[PET-MAD-S 1.6 (machine-learned potential)] rock-salt MgSe (Fm-3m), +3% axial strain along [110] at fixed cross-section: energy relative to the unstrained cell = 6.866 meV/atom, uniaxial stress, positive in tension = 3.480 GPa
[PBEsol] B2 ScCd: density = 6.158 g/cm³, mean distance to the nearest neighbour = 3.021 Å, lattice constant a = 3.488 Å, mean distance from the Cd site to its 8 nearest neighbours = 3.021 Å; vs experimental value: a = 3.513 Å (CsCl type, 298 K)
[r2SCAN+D3(BJ)] MoW3S8 (R3m), 2D slab, 2 monolayers: cleavage energy = 0.47 J/m2
[PBEsol] TiMoN (I41md): formation energy = -0.96 eV/atom
[PBE+D3(BJ)] beta-InSe, 2D slab, 2 monolayers: cleavage energy = 0.30 J/m2
[PBE] Cs5AuTe2 (P4/nmm): net magnetic moment = 0.00 μB/atom
[r²SCAN] Si2ON2 (Cmc21): bulk modulus = 136 GPa
[PBEsol] InFe3O6 (R3), neutral O vacancy (site 2 of 2), 40-atom cell: net spin moment of the cell = 18.08 μB, largest spin moment on one atom = 3.715 μB
[HSE06] Ca3Sc2Ti3O12 (P1): calculated band gap = 4.31 eV
[isotropic Eliashberg theory in PBEsol] Sn2AsSe (R-3m): superconducting temperature by isotropic Eliashberg theory = 10.1 K
[optB86b-vdW] SnPH2I (Immm): volume = 24.4 Å³/atom
[RPBE] zinc-blende CdTe (F-43m), +1% biaxial strain in the (001) plane: calculated band gap = 0.83 eV; vs experimental value: unstrained CdTe (F-43m): band gap = 1.45 eV (298 K)